DFT results

| crystal | space group | functional | hull distance [meV atom⁻¹] | cohesive energy Ec [eV atom⁻¹] | density of states at the Fermi energy [per eV per atom] | bare Sommerfeld coefficient [mJ/(mol K²)] | mass density [g/cm³] | formation energy per atom including spin-orbit coupling [eV atom⁻¹] |
|---|---|---|---|---|---|---|---|---|
| cubic TiVW₂ | F-43m, cubic | r²SCAN | 28 | 6.37 | 0.75 | 7.12 | 12.52 | -0.031 |
| tetragonal Sr₂Rh₄AgSn₃ | P-4m2, tetragonal | r²SCAN | 30 | 4.35 | 0.40 | 9.4 | 8.01 | -0.548 |